* IrO7Sr3Ti (I4mm): r²SCAN transport spin polarization -96 %
* PtSc6Se3S2 (C2/m): r²SCAN principal component of the electric field gradient at the sulfur site -0.26 ×10²¹ V/m², EFG asymmetry parameter η at the S site 0.05, magnitude of the S quadrupole coupling constant 0.440 MHz, highest nuclear quadrupole resonance frequency of sulfur 0.220 MHz